Calculated properties

| Compound | Symmetry | Method | Result |
|---|---|---|---|
| tetragonal YTaO4 | I-4m2, #119 | PBEsol | unit cell volume (Z = 2) 174.0 Å³ |
| rhombohedral MgNi10V2O16 | R-3m, #166 | r²SCAN+U | unit cell volume (hexagonal axes) 851.7 Å³; number of formula units Z 3 |
| Co3PtSi4 | R3 | LDA | volume of the unit cell (hexagonal axes) 271.1 Å³; number of formula units Z 3; volume per atom 11.30 Å³ |
| hexagonal TaV26N27 | P-6m2, #187 | r2SCAN | volume of the unit cell (54 atoms) 463.9 Å³ |
| hexagonal BaInO2Cl | P-6m2, #187 | r²SCANh | conventional cell volume 115.1 Å³; number of atoms in the cell 5 |
| tetragonal CaNiRuGe2 | I-4m2, #119 | LDA | conventional cell volume (Z = 2) 164.6 Å³; volume per atom 16.46 Å³ |
| rhombohedral GeSb2Te4 | R3m, #160 | LDA | unit cell volume (hexagonal axes) 625.0 Å³; number of atoms in the cell 21 |
| orthorhombic Ga2PN | Pmc21, #26 | PET-MAD-S 1.6 (machine-learned potential) | unit-cell volume 123.1 Å³; number of atoms in the cell 8 |
| cubic LiCl | F-43m, #216 | r2SCAN | unit cell volume (8 atoms) 163.4 Å³; volume per atom 20.42 Å³ |
| Al | - | MS2 | unit cell volume (4 atoms) 64.64 Å³; volume per atom 16.16 Å³ |
| tetragonal WSeO6 | P4mm, #99 | PET-OMAD-S (machine-learned potential) | cell volume (8 atoms) 104.1 Å³ |
| orthorhombic LuAc2SbO7 | Imma, #74 | r2SCAN | unit-cell volume (44 atoms) 669.2 Å³; volume per atom 15.21 Å³ |
| hexagonal Mg6PdIn2 | P-62m, #189 | MS1 | cell volume V 191.4 Å³; number of formula units Z 1 |
| hexagonal V4ZnC2S | P-6m2, #187 | SG4 | cell volume V (8 atoms) 90.18 Å³; volume per atom 11.27 Å³ |
| trigonal ordered GaSe0.5S0.5 | P3m1, #156 | MACE-MPA-0+D3(BJ) (machine-learned potential) | conventional cell volume (8 atoms) 187.1 Å³; volume per atom 23.38 Å³ |
| hexagonal Eu2Ir9B6 | P6/mmm, #191 | r2SCAN | unit cell volume (17 atoms) 237.8 Å³; volume per atom 13.99 Å³ |
| hexagonal ScCdGa | P-6m2, #187 | MACE-MPA-0 (machine-learned potential) | volume of the conventional unit cell 60.01 Å³; number of atoms in the cell 3 |
| ScGa2N3 | P3m1 | r2SCAN | unit cell volume 74.78 Å³; number of formula units Z 1 |
| L12-ordered AgCu3 | - | MACE-MPA-0 (machine-learned potential) | unit cell volume (Z = 1) 54.31 Å³ |
| alpha-N | Pa-3, #205 | LDA | unit cell volume 134.2 Å³; number of atoms in the cell 8 |
| triclinic Al4BiAs2 | P1, #1 | PBEsol | conventional cell volume (14 atoms) 314.9 Å³ |
| cubic Ta7Co | Im-3m, #229 | PBEsol | unit-cell volume 266.7 Å³; number of atoms in the cell 16 |
| tetragonal In2SnTe4 | I-4, #82 | r²SCAN+rVV10 | volume of the conventional unit cell 494.3 Å³; number of atoms in the cell 14 |
| TiTcGe | P-62m | r2SCAN | unit cell volume 134.2 Å³; number of formula units Z 3 |